First-principles data

formula & symmetry & system & theory & remark & result \\
\hline
HgCo2S4 & Fd-3m & - & r2SCAN & - & mean electron mass 0.58 m_e \\
Ca2B5 & C2/c & - & r2SCAN & - & elastic constant (C44) 75.9 GPa; elastic constant (C55) 95.3 GPa; elastic constant (C66) 30.4 GPa; elastic constant (C15) 57.3 GPa; elastic constant (C25) -14.3 GPa; elastic constant (C35) -22.3 GPa \\
I4122 CdAs2 (100) with a F-43m InP (111)B overlayer & - & - & r²SCAN+rVV10 & - & work of separation 1.07 J/m²; shortest distance across 2.38 Å; interface dipole 0.60 eV \\
SrCuScSe3 & P21/m & electrons as charge carriers & r²SCAN+SOC & The undoped crystal's own electrons and holes change the coefficient by 10 μV/K or more up to 10¹⁸ per cm³ at 600 K and up to 10¹⁹ at 900 K, and the second set's often at heavier doping and lower temperature too. Those values hang on the gap, and on giving electrons and holes the same relaxation time. r2SCAN usually makes a gap too narrow. HSE06 gives these bands a gap of 1.27 eV & Seebeck coefficient at 900 K (doping 1e+18 per cm³) -168 μV/K; Seebeck coefficient at 900 K (doping 1e+19 per cm³) -336 μV/K; Seebeck coefficient at 900 K (doping 1e+20 per cm³) -211 μV/K; Seebeck coefficient at 900 K (doping 1e+21 per cm³) -56 μV/K \\
Zr3Pd4Sb4 & Pm & - & r2SCAN & - & elastic constant (C44) 45.4 GPa; elastic constant (C55) 39.0 GPa; elastic constant (C66) 49.9 GPa; elastic constant (C15) 0.5 GPa; elastic constant (C25) 6.1 GPa; elastic constant (C35) 1.7 GPa \\
Ti3CuIn & C2/m & - & r2SCAN & - & nearest neighbours (Ti–Cu) 2.57 Å; nearest neighbours (Ti–Ti) 2.75 Å; nearest neighbours (Cu–In) 2.77 Å \\
double perovskite Cs2NaScF6 & - & electrons as charge carriers & r²SCAN+SOC & The electrons are so heavy that they may hop rather than move in bands, which the calculation assumes & Seebeck coefficient at 300 K (doping 1e+18 per cm³) -852 μV/K; Seebeck coefficient at 300 K (doping 1e+19 per cm³) -654 μV/K; Seebeck coefficient at 300 K (doping 1e+20 per cm³) -456 μV/K; Seebeck coefficient at 300 K (doping 1e+21 per cm³) -259 μV/K \\
Sr2ZrMoO6 & P21/c & - & r²SCAN+U & - & nearest neighbours (Mo–O) 2.01 Å; nearest neighbours (Zr–O) 2.06 Å; nearest neighbours (Sr–O) 2.55 Å \\